According to DFT (PBEsol), InSc₃O₆ (space group R3) has a volume of the conventional unit cell (hexagonal axes) of 354.8 Å³, a number of formula units Z of 3 and a volume per atom of 11.83 Å³.

At the DFT (PBE) level, Cd₂SSe (space group P6̄m2) shows a unit cell volume (4 atoms) of 89.58 Å³ and a volume per atom of 22.40 Å³.

At the MACE-MPA-0 (machine-learned potential) level, Pb2HfZrO6 (space group P4/mmm) shows a unit cell volume of 146.4 Å³ and a number of formula units Z of 1.

According to DFT (PBEsol), Y₂Fe₂Ga (space group P2/m) has a cell volume V (5 atoms) of 93.29 Å³.

According to AM05, Sc₂AgZn (space group Cmcm) has a unit cell volume of 300.9 Å³ and a number of formula units Z of 4.

According to BLYP, fcc copper has a unit cell volume (4 atoms) of 49.62 Å³.

At the DFT (r2SCAN) level, Sr₂Ru₂BP₂ (space group C2/m) shows a unit cell volume of 273.7 Å³ and a number of atoms in the cell of 14.

According to MACE-MPA-0 (machine-learned potential), BFO (space group R3m) has a unit cell volume (hexagonal axes) of 205.6 Å³ and a number of formula units Z of 3.

According to DFT (r2SCAN), CrB (space group Cmcm) has a unit-cell volume of 65.67 Å³ and a number of atoms in the cell of 8.

At the DFT (r2SCAN) level, WRh₂Cu (space group I4/mmm) shows a unit cell volume of 109.1 Å³ and a number of atoms in the cell of 8.

According to PET-MAD-S 1.6 (machine-learned potential), NbSiC₂ (space group Pmc2₁) has a unit cell volume of 94.37 Å³ and a number of atoms in the cell of 8.

At the PET-MAD-S 1.6 (machine-learned potential) level, kesterite copper zinc tin selenide (space group I4̄) shows a volume of the unit cell of 371.1 Å³ and a number of formula units Z of 2.